Computed values

Q: What does r2SCAN give for CsLu₂F₇ [Cmmm]?
A: The energy of formation is -4.1 eV/atom.

Q: What does r2SCAN+rVV10 give for Zn₃Al₂Te₆ [C2]?
A: The energy of formation is -0.5 eV/atom.

Task: estimate the r2SCAN result for Mg₃MoN₄ [P1].
Answer: energy of formation -0.9 eV/atom

Q: What does PBEsol give for Y2Hf3N4 [P-3m1]?
A: The energy of formation is -1.7 eV/atom.

Q: What does MS-PBEl give for BeCa₃O₄ [I4̄2m]?
A: The energy of formation is -2.5 eV/atom.

Q: What does r2SCAN give for InZr₄N₂S [P6̄m2]?
A: The energy of formation is -1.5 eV/atom.

Q: What does r2SCAN+U give for Ba₂Fe₃O₈ [P1̄]?
A: The energy of formation is -2.0 eV/atom.

Q: What does r2SCAN give for calcite-type SrCO₃?
A: The energy of formation is -2.4 eV/atom.
When SrCO3 (Pnma) is measured, the formation enthalpy is -1220.1 kJ/mol, or -2.5291 eV/atom (298 K).

Task: estimate the r2SCAN result for NaCu2Ta4O12 [Immm].
Answer: energy of formation -2.6 eV/atom

Task: estimate the r2SCAN result for NbMoGa8 [Pm-3m].
Answer: energy of formation -0.1 eV/atom

Q: What does r2SCAN give for CaAu6Al [P4/mmm]?
A: The energy of formation is -0.4 eV/atom.

Task: estimate the r2SCAN result for a chemically disordered alloy of CoCrB [I4/mcm].
Answer: energy of formation -0.2 eV/atom